DFT results

1. CsLiO (space group Cmce): r2SCAN+rVV10 effective mass of holes in the b direction 3.0 m₀, effective mass of holes in the c direction 3.1 m₀, hole effective mass along a 17 m₀
2. NaLi2CeSb2 (space group P-3m1): r²SCAN hole effective mass in the ab plane 28 m₀, effective mass of holes in the c direction 5.1 m₀
3. PbGd$_2$F$_8$ (space group C2/m): r²SCAN hole effective mass along a direction 3° from [10−1] 4.3 m₀, effective mass of holes in the b direction 14 m₀, hole effective mass at 25° from the c* axis 14 m₀
4. Cs3MoS3 (space group C2/m): r2SCAN+rVV10 hole effective mass along a 2.5 m₀, effective mass of holes in the b direction 3.8 m₀, out-of-plane hole effective mass (⊥ ab) 6.7 m₀
5. IrN2 (space group P21/c): r²SCAN effective mass of holes in the b direction 0.31 m₀, hole band mass in a direction inclined at 17° to [001] 0.38 m₀, hole effective mass at 17° from the a* axis 1.2 m₀
6. Ag$_2$CuAuF$_6$ (space group P-1): r²SCAN hole effective mass along a direction 10° from [101] 2.9 m₀, hole effective mass along a direction 6° from [1−1−1] 8.0 m₀, hole effective mass along a direction 8° from [110] 18 m₀
7. C18H12CuN6S4 (space group P-1): r2SCAN+rVV10 hole effective mass along a 3.8 m₀, hole band mass in a direction inclined at 5° to [001] 22 m₀
8. Rb$_3$Pr$_2$YSe$_6$ (space group C2/m): r2SCAN+rVV10 hole effective mass along a 0.57 m₀, effective mass of holes in the b direction 0.58 m₀, out-of-plane hole effective mass (⊥ ab) 3.2 m₀
9. PbMgMnBr$_6$ (space group P-31c): r2SCAN+U+rVV10 hole effective mass in the ab plane 1.8 m₀, effective mass of holes in the c direction 2.6 m₀
10. AgAsO$_4$ (space group C2/c): r²SCAN hole effective mass along a direction 7° from [10−1] 1.9 m₀, effective mass of holes in the b direction 6.3 m₀, hole effective mass along a direction 10° from [101] 12 m₀
11. COSCl$_2$ (space group P2$_1$/c): r2SCAN+rVV10 hole effective mass along a direction 3° from [101] 6.8 m₀, hole effective mass along a direction 8° from [10−1] 11 m₀, effective mass of holes in the b direction 38 m₀
12. Ca$_2$YNbO$_6$ (space group Pc): r²SCAN out-of-plane hole effective mass (⊥ ab) 4.5 m₀, effective mass of holes in the b direction 9.7 m₀, hole effective mass along a 11 m₀
13. Cd$_2$PbSb$_2$ (space group P-3m1): r2SCAN+rVV10 hole effective mass in the ab plane 0.19 m₀, effective mass of holes in the c direction 0.78 m₀
14. Ca2B5O9Br (space group Pnn2): r²SCAN hole effective mass along a 3.9 m₀, effective mass of holes in the b direction 9.6 m₀, effective mass of holes in the c direction 15 m₀
15. KNaAuBi (space group P2$_1$/m): r2SCAN+rVV10 effective mass of holes in the b direction 0.38 m₀, hole effective mass along a direction 11° from [101] 0.60 m₀, hole effective mass along a direction 20° from [10−1] 2.3 m₀
16. KBi$_3$O$_4$I$_2$ (space group Amm2): r²SCAN effective mass of holes in the b direction 0.73 m₀, hole effective mass along a 0.77 m₀
17. Ta$_3$Br$_7$ (space group Cmce): r2SCAN+rVV10 effective mass of holes in the b direction 7.6 m₀, hole effective mass along a 9.3 m₀, effective mass of holes in the c direction 13 m₀
18. Na$_2$Al$_2$SeS$_3$ (space group C2): r²SCAN hole effective mass at 16° from the c* axis 1.5 m₀, m* of holes at 16° from the a-axis 2.3 m₀, effective mass of holes in the b direction 3.0 m₀
19. Ra$_3$OsO$_7$ (space group P4/mbm): r²SCAN hole effective mass in the ab plane 1.1 m₀, effective mass of holes in the c direction 2.9 m₀
20. LiCoN (space group Pnma): r²SCAN effective mass of holes in the b direction 1.6 m₀, effective mass of holes in the c direction 1.7 m₀, hole effective mass along a 3.8 m₀
21. Pr$_2$O$_2$BrCl (space group P4mm): r²SCAN hole effective mass in the ab plane 1.6 m₀, effective mass of holes in the c direction 2.5 m₀
22. monoclinic Tb$_2$O$_3$: r²SCAN effective mass of holes in the b direction 2.5 m₀, hole effective mass along a direction 2° from [101] 3.3 m₀, hole band mass in a direction inclined at 22° to [001] 7.3 m₀
23. Pr$_2$(C$_2$O$_4$)(HPO$_3$)$_2$·4H$_2$O (space group P-1): r²SCAN hole band mass in a direction inclined at 5° to [001] 7.0 m₀
24. Sc$_3$SeI$_4$Cl$_3$ (space group P3m1): r2SCAN+rVV10 hole effective mass in the ab plane 1.0 m₀, effective mass of holes in the c direction 5.9 m₀